We ran r²SCAN on CeEuCu4Si4 (space group P4/mmm) and found that its average net Bader charge per Ce atom is 1.50 e, its average net Bader charge per Eu atom is 1.36 e, its average net Bader charge per Cu atom is -0.28 e and its average net Bader charge per Si atom is -0.43 e. When Sc5Ga2As (space group Amm2) is calculated with r²SCAN, the average net Bader charge per Sc atom is 1.31 e, the average net Bader charge per Ga atom is -2.26 e and the average net Bader charge per As atom is -2.01 e. When CrCuSrSe$_3$ (space group Cmcm, #63) is calculated with r²SCAN, the average net Bader charge per Sr atom is 1.51 e, the average net Bader charge per Cu atom is 0.35 e, the average net Bader charge per Cr atom is 1.27 e and the average net Bader charge per Se atom is -1.04 e. When Sn$_2$Ag$_9$Sr (space group R$\bar{3}$m, #166) is calculated with r²SCAN, the average net Bader charge per Sr atom is 1.44 e, the average net Bader charge per Ag atom is -0.18 e and the average net Bader charge per Sn atom is 0.10 e. We ran r²SCAN+U on Mn$_2$AsO$_6$ (space group P4$_2$/mnm, #136) and found that its average net Bader charge per Mn atom is 1.98 e, its average net Bader charge per As atom is 2.86 e and its average net Bader charge per O atom is -1.14 e. When AlAuCuZr (space group P6$_3$mc, #186) is calculated with r²SCAN, the average net Bader charge per Zr atom is 1.69 e, the average net Bader charge per Cu atom is -0.90 e, the average net Bader charge per Au atom is -2.13 e and the average net Bader charge per Al atom is 1.34 e. When AuPaP$_2$O$_8$ (space group C2/m, #12) is calculated with r²SCAN, the average net Bader charge per Au atom is 0.54 e, the average net Bader charge per Pa atom is 3.18 e, the average net Bader charge per P atom is 3.89 e and the average net Bader charge per O atom is -1.44 e. When Ti2Co3 (space group I4/mmm) is calculated with r²SCAN, the average net Bader charge per Ti atom is 1.33 e and the average net Bader charge per Co atom is -0.89 e.